| compound | symmetry | system | method | remark | result |
|---|---|---|---|---|---|
| Ga2ZnSiAs4 | #121 | Si-site vacancy, in the growth limit that most favours this defect | r²SCAN with HSE06 band edges | - | formation energy with Fermi level at valence band top (charge +2) 1.54 eV; formation energy with Fermi level at valence band top (charge +1) 2.06 eV; formation energy with Fermi level at valence band top (charge 0) 2.27 eV; formation energy with Fermi level at valence band top (charge -1) 3.66 eV; formation energy with Fermi level at valence band top (charge -2) 4.33 eV; formation energy with Fermi level at valence band top (charge -3) 5.45 eV |
| ZnHgMg2S4 | #121 | S-site vacancy, in the growth limit that most favours this defect | r²SCAN with HSE06 band edges | further charges may be stable | formation energy with Fermi level at valence band top (charge +2) -0.41 eV; formation energy with Fermi level at valence band top (charge +1) 1.38 eV; formation energy with Fermi level at valence band top (charge 0) 2.15 eV |
| BaHfB2O6 | #167 | Hf-on-Ba antisite, in the growth limit that most favours this defect | r²SCAN with HSE06 band edges | - | formation energy with Fermi level at valence band top (charge +2) -3.92 eV; formation energy with Fermi level at valence band top (charge 0) 4.84 eV; formation energy with Fermi level at valence band top (charge -1) 10.04 eV; formation energy with Fermi level at valence band top (charge -2) 15.40 eV; formation energy with Fermi level at valence band top (charge -3) 21.45 eV |
| thortveitite (Sc2Si2O7) | C2/m | interstitial Sc, in the growth that favours it most | r²SCAN with HSE06 band edges | further charges may be stable | formation energy with Fermi level at valence band top (charge +3) -8.21 eV; formation energy with Fermi level at valence band top (charge +2) -4.70 eV; formation energy with Fermi level at valence band top (charge +1) -0.06 eV |
| SnZnLi2Se4 | #7 | F replacing Se, Wyckoff position 2a at (0.38, 0.33, 0.25), chemical potentials most favourable to the defect | r²SCAN with HSE06 band edges | further charges may be stable | formation energy with Fermi level at valence band top (charge +1) 0.48 eV; formation energy with Fermi level at valence band top (charge 0) 1.88 eV; formation energy with Fermi level at valence band top (charge -1) 3.18 eV |
| AlMgLa3S7 | #173 | Li replacing Mg, in the growth limit that most favours this defect | r²SCAN with HSE06 band edges | further charges may be stable | formation energy with Fermi level at valence band top (charge +1) 0.91 eV; formation energy with Fermi level at valence band top (charge 0) 0.88 eV; formation energy with Fermi level at valence band top (charge -1) 1.25 eV |
| GaVO4 | C2/m | Mg on Ga's site, in the growth that favours it most | r²SCAN with HSE06 band edges | further charges may be stable | formation energy with Fermi level at valence band top (charge +1) 1.61 eV; formation energy with Fermi level at valence band top (charge -1) 2.85 eV |
| Ba2Ge | Pnma | interstitial Ba, in the growth that favours it most | r²SCAN with HSE06 band edges | further charges may be stable | formation energy with Fermi level at valence band top (charge +2) 1.30 eV; formation energy with Fermi level at valence band top (charge +1) 1.60 eV; formation energy with Fermi level at valence band top (charge 0) 1.90 eV |
| barium tetragermanate-type BaSi4O9 | #150 | Al replacing Si, Wyckoff position 1a at (0, 0, 0), chemical potentials most favourable to the defect | r²SCAN with HSE06 band edges | - | formation energy with Fermi level at valence band top (charge +2) 1.98 eV; formation energy with Fermi level at valence band top (charge +1) 1.06 eV; formation energy with Fermi level at valence band top (charge 0) 1.12 eV; formation energy with Fermi level at valence band top (charge -1) 2.72 eV |
| rutile tin dioxide | #136 | Li in an interstitial position, in the growth limit that most favours this defect | r²SCAN with HSE06 band edges | - | formation energy with Fermi level at valence band top (charge +1) -2.37 eV; formation energy with Fermi level at valence band top (charge 0) 0.44 eV |
| AgZnPO4 | P21/c | Li on Zn's site, in the growth that favours it most | r²SCAN with HSE06 band edges | further charges may be stable | formation energy with Fermi level at valence band top (charge 0) 0.86 eV; formation energy with Fermi level at valence band top (charge -1) 2.26 eV |
| beta-gallium oxide | - | Al in an interstitial position, in the growth limit that most favours this defect | r²SCAN with HSE06 band edges | further charges may be stable | formation energy with Fermi level at valence band top (charge +3) -6.06 eV |
| Ag2BeSiSe4 | I-4 | Si vacancy, in the growth that favours it most | r²SCAN with HSE06 band edges | - | formation energy with Fermi level at valence band top (charge +2) 0.86 eV; formation energy with Fermi level at valence band top (charge +1) 1.40 eV; formation energy with Fermi level at valence band top (charge 0) 2.11 eV; formation energy with Fermi level at valence band top (charge -1) 3.25 eV; formation energy with Fermi level at valence band top (charge -3) 5.61 eV; formation energy with Fermi level at valence band top (charge -4) 8.07 eV |
| BaSi7P10 | #1 | C replacing P, Wyckoff position 1a at (0.35, 0.43, 0.25), chemical potentials most favourable to the defect | r²SCAN with HSE06 band edges | - | formation energy with Fermi level at valence band top (charge 0) 1.82 eV; formation energy with Fermi level at valence band top (charge -1) 2.20 eV |
| AlAuTe2 | #72 | Te-on-Al antisite, in the growth limit that most favours this defect | r²SCAN+rVV10 with HSE06 band edges | - | formation energy with Fermi level at valence band top (charge +2) 2.01 eV; formation energy with Fermi level at valence band top (charge +1) 1.49 eV; formation energy with Fermi level at valence band top (charge 0) 1.94 eV; formation energy with Fermi level at valence band top (charge -1) 2.83 eV; formation energy with Fermi level at valence band top (charge -2) 4.52 eV; formation energy with Fermi level at valence band top (charge -3) 6.34 eV |
| ZrCuKSe3 | #63 | Cu-on-K antisite, in the growth limit that most favours this defect | r²SCAN with HSE06 band edges | - | formation energy with Fermi level at valence band top (charge 0) 0.51 eV |
| PtP2O6 | #53 | Pt-site vacancy, in the growth limit that most favours this defect | r²SCAN with HSE06 band edges | further charges may be stable | formation energy with Fermi level at valence band top (charge -1) 3.11 eV; formation energy with Fermi level at valence band top (charge -2) 5.03 eV |
| indium tellurate | #150 | C replacing O, Wyckoff position 6g (0.09, 0.21, 0.22), chemical potential limit giving the lowest defect formation energy | r²SCAN with HSE06 band edges | further charges may be stable | formation energy with Fermi level at valence band top (charge +4) -4.81 eV; formation energy with Fermi level at valence band top (charge 0) 5.67 eV |
| LaY3O6 | C2 | Y on La's site, site 2a at 0 0 0, in the growth that favours it most | r²SCAN with HSE06 band edges | further charges may be stable; Its formation energy is below zero at every Fermi level, so either the crystal takes up this defect in bulk, or a competing phase that would limit it isn't listed | formation energy with Fermi level at valence band top (charge 0) -0.14 eV |
| Li2CdSiS4 | Pmn21 | Cd on Li's site, in the growth that favours it most | r²SCAN with HSE06 band edges | - | formation energy with Fermi level at valence band top (charge +1) -1.94 eV; formation energy with Fermi level at valence band top (charge -1) 5.37 eV |
| monoclinic calcium gallate | - | Cr replacing Ga, 4e (0.24, 0.06, 0.37), under optimal growth conditions for forming this defect | r²SCAN with HSE06 band edges | - | formation energy with Fermi level at valence band top (charge +3) -4.38 eV; formation energy with Fermi level at valence band top (charge +2) -3.40 eV; formation energy with Fermi level at valence band top (charge +1) -1.88 eV; formation energy with Fermi level at valence band top (charge 0) 1.63 eV; formation energy with Fermi level at valence band top (charge -1) 6.30 eV |
| ordered BeTe0.6Se0.4 | #119 | Be-site vacancy, Wyckoff position 2a at (0, 0, 0), chemical potentials most favourable to the defect | r²SCAN with HSE06 band edges | further charges may be stable | formation energy with Fermi level at valence band top (charge -1) 2.52 eV; formation energy with Fermi level at valence band top (charge -2) 3.28 eV |
| zinc aluminum selenide | #82 | Al-on-Zn antisite, in the growth limit that most favours this defect | r²SCAN with HSE06 band edges | further charges may be stable | formation energy with Fermi level at valence band top (charge +1) -2.03 eV; formation energy with Fermi level at valence band top (charge -1) 4.15 eV |
| AgK5O2S | #123 | O-site vacancy, in the growth limit that most favours this defect | r²SCAN+rVV10 with HSE06 band edges | - | formation energy with Fermi level at valence band top (charge +1) -0.02 eV; formation energy with Fermi level at valence band top (charge 0) 1.28 eV |
| IrSiS | #14 | O replacing S, in the growth limit that most favours this defect | r²SCAN with HSE06 band edges | further charges may be stable | formation energy with Fermi level at valence band top (charge 0) 2.84 eV; formation energy with Fermi level at valence band top (charge -2) 6.59 eV |
| magnesium sulfide | #160 | S-site vacancy, Wyckoff position 3a at (0, 0, 0.31), chemical potentials most favourable to the defect | r²SCAN with HSE06 band edges | - | formation energy with Fermi level at valence band top (charge +2) -3.35 eV; formation energy with Fermi level at valence band top (charge +1) -0.93 eV; formation energy with Fermi level at valence band top (charge 0) 1.53 eV; formation energy with Fermi level at valence band top (charge -1) 6.01 eV; formation energy with Fermi level at valence band top (charge -2) 11.19 eV |
| MgZn3S4 | I-42m | S vacancy, in the growth that favours it most | r²SCAN with HSE06 band edges | - | formation energy with Fermi level at valence band top (charge +2) -1.42 eV; formation energy with Fermi level at valence band top (charge +1) 0.63 eV; formation energy with Fermi level at valence band top (charge 0) 2.23 eV; formation energy with Fermi level at valence band top (charge -1) 5.45 eV; formation energy with Fermi level at valence band top (charge -2) 8.97 eV |
| berndtite (tin disulfide) | #164 | S-on-Sn antisite, in the growth limit that most favours this defect | r²SCAN+rVV10 with HSE06 band edges | further charges may be stable | formation energy with Fermi level at valence band top (charge +2) 2.16 eV; formation energy with Fermi level at valence band top (charge +1) 1.47 eV; formation energy with Fermi level at valence band top (charge 0) 1.77 eV |
| Bi2La4O9 | #1 | native Bi interstitial, in the growth limit that most favours this defect | r²SCAN with HSE06 band edges | further charges may be stable | formation energy with Fermi level at valence band top (charge +3) -3.52 eV; formation energy with Fermi level at valence band top (charge +2) -2.12 eV; formation energy with Fermi level at valence band top (charge +1) -0.81 eV; formation energy with Fermi level at valence band top (charge 0) 1.76 eV; formation energy with Fermi level at valence band top (charge -1) 3.67 eV |
| PtOF2 | #29 | F-site vacancy, 4a site (0.15, 0.38, 0.12), in equilibrium with the host's decomposition products | r²SCAN+rVV10 with HSE06 band edges | further charges may be stable | formation energy with Fermi level at valence band top (charge 0) 0.43 eV |
| ordered Hg0.5Zn0.5S | #31 | S-on-Hg antisite, in the growth limit that most favours this defect | r²SCAN with HSE06 band edges | further charges may be stable | formation energy with Fermi level at valence band top (charge +2) 0.67 eV; formation energy with Fermi level at valence band top (charge +1) 0.93 eV; formation energy with Fermi level at valence band top (charge 0) 1.49 eV; formation energy with Fermi level at valence band top (charge -1) 2.77 eV; formation energy with Fermi level at valence band top (charge -2) 3.94 eV |
| sodium monophosphide | #19 | N replacing P, Wyckoff position 4a at (0.11, 0.56, 0.53), chemical potentials most favourable to the defect | r²SCAN with HSE06 band edges | - | formation energy with Fermi level at valence band top (charge +2) 1.82 eV; formation energy with Fermi level at valence band top (charge +1) 1.68 eV; formation energy with Fermi level at valence band top (charge 0) 1.83 eV; formation energy with Fermi level at valence band top (charge -1) 3.18 eV; formation energy with Fermi level at valence band top (charge -2) 4.78 eV |